DFT results

Y<sub>3</sub>Si<sub>3</sub>O<sub>10</sub>F (space group P2<sub>1</sub>/c) by DFT (r2SCAN) → volume of the conventional unit cell 843.2 Å³, number of formula units Z 4
layered perovskite Sr2MoO4 (space group I4/mmm) by DFT (LDA) → volume of the conventional unit cell 189.0 Å³, number of atoms in the cell 14
intermetallic AuAgIn<sub>2</sub>Sn<sub>6</sub> (space group C2) by DFT-PBE → volume of the conventional unit cell (Z = 2) 534.4 Å³
CdHgZnTe<sub>3</sub> (cadmium mercury zinc telluride) (space group P3m1) by PET-MAD-S 1.6 (machine-learned potential) → volume of the conventional unit cell (Z = 1) 198.1 Å³